compound & symmetry & functional & result \\
\hline
tetragonal Zr4FePt & P4/mcc & r2SCAN meta-GGA & electric field gradient Vzz at Zr 7.59 ×10²¹ V/m²; EFG asymmetry (Zr) 0.93; absolute value of eQV_zz/h at the zirconium nucleus 32.3 MHz; frequency of the uppermost Zr NQR line 8.65 MHz; electric field gradient Vzz at Fe -2.30 ×10²¹ V/m²; EFG asymmetry (Fe) 0.00 \\
tetragonal Rb2CuCl2F4 & I4/mmm & r2SCAN meta-GGA & electric field gradient Vzz at Rb 3.02 ×10²¹ V/m²; EFG asymmetry (Rb) 0.00; absolute value of eQV_zz/h at the rubidium nucleus 9.74 MHz; frequency of the uppermost Rb NQR line 4.87 MHz; electric field gradient Vzz at Cu 1.26 ×10²¹ V/m²; EFG asymmetry (Cu) 0.00 \\
CdIn4Sb4S & R3m & r2SCAN+rVV10 & electric field gradient Vzz at Cd -5.01 ×10²¹ V/m²; EFG asymmetry (Cd) 0.00; electric field gradient Vzz at S 1.21 ×10²¹ V/m²; EFG asymmetry (S) 0.00; absolute value of eQV_zz/h at the sulfur nucleus 2.03 MHz; frequency of the uppermost S NQR line 1.01 MHz \\
orthorhombic Ca2Pd4Ge3 & Cmce & r2SCAN meta-GGA & electric field gradient Vzz at Ca 1.03 ×10²¹ V/m²; EFG asymmetry (Ca) 0.20; absolute value of eQV_zz/h at the calcium nucleus 1.02 MHz; frequency of the uppermost Ca NQR line 0.217 MHz \\
hexagonal ZrPo & P6_3/mmc & r2SCAN meta-GGA & electric field gradient Vzz at Zr 0.68 ×10²¹ V/m²; EFG asymmetry (Zr) 0.00; absolute value of eQV_zz/h at the zirconium nucleus 2.91 MHz; frequency of the uppermost Zr NQR line 0.874 MHz; electric field gradient Vzz at Po 16.8 ×10²¹ V/m²; EFG asymmetry (Po) 0.00 \\
1T-CrTe2 & P-3m1 & r2SCAN+rVV10 & electric field gradient Vzz at Cr -0.35 ×10²¹ V/m²; EFG asymmetry (Cr) 0.00; absolute value of eQV_zz/h at the chromium nucleus 1.29 MHz; frequency of the uppermost Cr NQR line 0.643 MHz; electric field gradient Vzz at Te -3.56 ×10²¹ V/m²; EFG asymmetry (Te) 0.00 \\
orthorhombic RbVO2(SO4) & P2_12_12_1 & r2SCAN meta-GGA & electric field gradient Vzz at Rb 1.61 ×10²¹ V/m²; EFG asymmetry (Rb) 0.91; absolute value of eQV_zz/h at the rubidium nucleus 5.20 MHz; frequency of the uppermost Rb NQR line 2.94 MHz; electric field gradient Vzz at V 3.89 ×10²¹ V/m²; EFG asymmetry (V) 0.60 \\
orthorhombic NaPd4As3 & Imm2 & r2SCAN meta-GGA & electric field gradient Vzz at Na 0.32 ×10²¹ V/m²; EFG asymmetry (Na) 0.49; absolute value of eQV_zz/h at the sodium nucleus 0.805 MHz; frequency of the uppermost Na NQR line 0.418 MHz \\